{"compound": "hexagonal BaSnAsO", "space_group": "P6_3mc, No. 186", "method": "r2SCAN+rVV10", "ρλ along the worst axis [×10⁻¹⁶ Ω m²]": 269}
{"compound": "monoclinic CsUO3Br", "space_group": "P2_1/m, No. 11", "method": "r2SCAN+rVV10", "ΔH_f [eV/atom]": -2.86}
{"compound": "orthorhombic Pt3AgCu4", "space_group": "Pmm2, No. 25", "method": "EAM (force field)", "arithmetic mean of the Voigt and Reuss shear moduli [GPa]": 40.64, "aggregate Young's modulus Y (VRH) [GPa]": 112.4, "maximum phonon frequency at Γ (simulation cell) [cm⁻¹]": 245.8, "VRH Poisson's ratio": 0.383, "aggregate compressional wave velocity V_P [km/s]": 3.795, "polycrystalline transverse sound velocity [km/s]": 1.654}
{"compound": "tetragonal SrIrGa3", "space_group": "I4mm, No. 107", "method": "DFT-LDA", "ΔH_f [eV/atom]": -0.53}
{"compound": "Zr0.75Lu0.25Ge2", "space_group": "Cmcm, No. 63", "system": "randomly substituted solid solution", "method": "r2SCAN meta-GGA", "ΔH_f [eV/atom]": -0.62}
{"compound": "tetragonal ZrTi2In", "space_group": "P4/mmm, No. 123", "method": "r2SCAN meta-GGA", "minimum Ti–In interatomic distance [Å]": 3.03, "minimum Zr–Ti interatomic distance [Å]": 3.03}
{"compound": "Ti3Ni2Pd2Sb4", "space_group": "Pm", "method": "r2SCAN meta-GGA", "avg. Bader vol. (Ti) [Å³]": 11.4, "avg. Bader vol. (Ni) [Å³]": 13.8, "avg. Bader vol. (Pd) [Å³]": 19.8, "avg. Bader vol. (Sb) [Å³]": 25.2}
{"compound": "trigonal NiTiWO6", "space_group": "P-31c, No. 163", "method": "r2SCAN+U", "avg. Bader vol. (Ni) [Å³]": 9.3, "avg. Bader vol. (Ti) [Å³]": 6.7, "avg. Bader vol. (W) [Å³]": 8.5, "avg. Bader vol. (O) [Å³]": 12.0}
{"compound": "Zr2IrP", "space_group": "P21/m", "method": "DFT-LDA", "remark": "doubtful: it includes the strain energy of another functional's geometry", "ΔH_f [eV/atom]": -1.12}
{"compound": "tetragonal Y2CuZnSb2O2", "space_group": "P-4m2, No. 115", "method": "r2SCAN meta-GGA", "lowest zone-centre optic mode frequency (negative when imaginary) [cm⁻¹]": 55.86}
{"compound": "BaBiAuTe3", "space_group": "P21/m", "method": "r2SCAN+rVV10", "elastic modulus c44 [GPa]": 16.7, "elastic modulus c55 [GPa]": 15.0, "elastic modulus c66 [GPa]": 33.6, "elastic modulus c15 [GPa]": -3.0, "elastic modulus c25 [GPa]": -0.8, "elastic modulus c35 [GPa]": 0.4}
{"compound": "ZnMoN2", "space_group": "P63mc", "method": "r2SCAN meta-GGA", "mass density [g/cm³]": 7.52, "crystal binding energy relative to isolated atoms [eV/atom]": 4.59}
{"compound": "orthorhombic SrPtAgAl5", "space_group": "Imm2, No. 44", "method": "r2SCAN meta-GGA", "computed band-gap energy (incl. SOC) [eV]": 0.00}
{"compound": "P63/mmc Be(0001) on Pm-3m BaZrO3(110)", "method": "r2SCAN+rVV10", "minimum atom–atom distance between film and substrate [Å]": 1.64, "dipole potential step across the interface [eV]": 2.87}
{"compound": "rhombohedral NaPaS3", "space_group": "R-3, No. 148", "method": "r2SCAN+rVV10", "effective mass of electrons in the (001) plane [m_e]": 7.4, "electron m* (∥ c) [m_e]": 42}
{"compound": "monoclinic NaDyO2", "space_group": "C2/c, No. 15", "method": "r2SCAN+rVV10", "volume [Å3/atom]": 13.4}